Crystal	Symmetry	Theory	Formation energy [eV atom⁻¹]
C₈H₁₁NO₇	P1̄	r²SCAN+rVV10	-0.68
Nb₃Se₂	I4/mmm	r²SCAN+D3(BJ)	-0.72